| compound | symmetry | case | functional | remark | result |
|---|---|---|---|---|---|
| LuYS3 | Pnma | - | HSE06 | - | theoretical smallest direct gap 3.45 eV |
| ordered Cs0.5Rb1.5PdC2 | Cm | - | PET-OMAD-S (machine-learned potential) | - | volume 26 Å³/atom |
| Na7Zn3Cl13 | P63 | - | r2SCAN | - | crystallographic density D_x 2.25 g/cm3; ΔE vs. competing phases 57 meV atom⁻¹; cohesive energy E_c 3.03 eV atom⁻¹ |
| antimony oxybromide | C2/c | - | r²SCAN+D4 | - | theoretical electronic band gap 2.8 eV |
| Sc3CdC | Pm-3m | - | PBEsol | the magnetic order is undecided | maximum local moment m_max 0.09 Bohr magnetons; magnetization 0.10 T; unsigned degree of spin polarisation at E_F 41 %; E(lowest non-FM order) − E(FM) 4 meV per magnetic atom |
| CsAgCd2P2 | C2/m | - | r²SCAN+rVV10 | - | crystallographic density D_x 5.65 g/cm3; cohesive energy E_c 2.53 eV atom⁻¹ |
| zinc-blende indium phosphide | F-43m | under uniaxial strain of +2% in the [111] direction | GFN1-xTB (tight binding) | - | lowest optical phonon frequency at Γ (imaginary shown as negative) 324.3 cm^-1 |
| florenskyite (TiFeP) | - | - | r²SCAN, from the Fermi surface | - | average Drude plasma frequency 2.19 eV |